First-principles data

When monoclinic CaY5 [Cm] is calculated with DFT (r2SCAN), the energy above the convex hull is 40 meV atom⁻¹, the cohesive energy (E_coh) is 3.74 eV atom⁻¹, the total density of states (TDOS) at E_F is 0.86 per eV per atom, the Sommerfeld constant without mass enhancement is 12.24 mJ/(mol K²) and the ρ_calc is 3.89 g cm⁻³. When NiPt2Al4 [R-3m] is calculated with DFT (r2SCAN), the energy above the convex hull is 20 meV atom⁻¹, the cohesive energy (E_coh) is 5.29 eV atom⁻¹, the total density of states (TDOS) at E_F is 0.40 per eV per atom, the Sommerfeld constant without mass enhancement is 6.58 mJ/(mol K²), the ρ_calc is 8.94 g cm⁻³ and the SOC-corrected formation energy is -0.937 eV atom⁻¹.